Be3Mg3S5Te (#156) by DFT (PBEsol) => low-frequency dielectric constant 8.0
Ag6F8Sr (#148) by DFT (r2SCAN) => low-frequency dielectric constant 10.1
Cl6Hg3Se2Zr (#14) by r2SCAN and r2SCAN+rVV10 => low-frequency dielectric constant 12.6
Sr2Lu2Cu2Se3S3 (Cm), +1.5% uniaxial strain along [010] by DFT (PBEsol) (remark: doubtful) => low-frequency dielectric constant 16.1
Cl6KLiPd (#149), -1.6% biaxial strain in the (11-20) plane by DFT (PBEsol) => low-frequency dielectric constant 6.4
GeLiNbO5 (#62) by DFT (r2SCAN) => low-frequency dielectric constant 12.6
ClHNa2O (#11) by r2SCAN+D3(BJ) => low-frequency dielectric constant 5.8
Cr3(PO4)2 (P21/c) by r2SCAN+U and PBEsol+U => low-frequency dielectric constant 7.5
As2BRb3 (#15), +5.4% shear strain between [001] and [010] by DFT (r2SCAN) => low-frequency dielectric constant 8.4
Na2GaI3 (Immm) by DFT (PBEsol) => low-frequency dielectric constant 13.5
BaO6Ti2Zn (#15) by DFT (r2SCAN) => low-frequency dielectric constant 13.8
AlMg2NaS4 (#121), -1.2% biaxial strain in the (100) plane by DFT (r2SCAN) => low-frequency dielectric constant 6.3
F6FePd (#148) by r2SCAN+U and HSE06 => low-frequency dielectric constant 6.9
ilmenite-type CdO3Sn by r2SCAN+D3(BJ) => low-frequency dielectric constant 11.3
AgAlS2 (#166) by DFT (r2SCAN) => low-frequency dielectric constant 9.4
BaGa2Ge2O8 (P21/c) by PBE+D3 => low-frequency dielectric constant 7.8 [experimental value: static permittivity 7 (P21/a, ceramic, at ~13 GHz, 98% dense)]